First-principles data

MgPdSn$_{2}$ (No. 63) / r²SCAN / E_above_hull 92 meV atom⁻¹ / cohesive energy 3.40 eV/atom / N(E$_{F}$) 0.33 per eV per atom / unrenormalised electronic heat capacity coefficient 3.12 mJ/(mol K²) / density 7.08 g/cm3 / ΔH$_{f}$ (incl. SOC) -0.316 eV/atom
MnNi$_{4}$Sn (No. 12) / r²SCAN / E_above_hull 96 meV atom⁻¹ / cohesive energy 4.30 eV/atom / N(E$_{F}$) 0.51 per eV per atom / unrenormalised electronic heat capacity coefficient 7.14 mJ/(mol K²) / density 9.07 g/cm3 / ΔH$_{f}$ (incl. SOC) -0.119 eV/atom